{"formula": "NpHBr₂", "sg": "P6₃/mmc", "xc": "r2SCAN+rVV10", "average electron effective mass [m_e]": 25.00}
{"formula": "CoV5O12", "sg": "P1", "xc": "r2SCAN+U", "average electron effective mass [m_e]": 6.00}